Calculated properties

NWZr (#8)
functional: PET-MAD-S 1.6 (machine-learned potential)
cell volume (Z = 6): 247.2 Å³
volume per atom: 13.73 Å³

C4H4N2 (#14)
functional: r2SCAN+rVV10
cell volume (Z = 4): 379.6 Å³

Cu3Te (R-3m)
functional: r²SCAN
volume of the conventional unit cell (hexagonal axes, Z = 6): 444.7 Å³

Al2C2Sr (#139)
functional: r²SCAN
cell volume V (Z = 2): 145.1 Å³

MoTi (#221)
functional: MS2
unit cell volume (Z = 1): 31.19 Å³

MgO8Rb2W2 (#12)
functional: r²SCAN
unit cell volume: 480.2 Å³
number of atoms in the cell: 26
volume per atom: 18.47 Å³

In2O5SeSr3 (#123)
functional: LDA
unit cell volume (Z = 1): 184.7 Å³

Cl5Cs2Sc (#123)
functional: HSE06
conventional cell volume: 293.6 Å³
number of formula units Z: 1
volume per atom: 36.70 Å³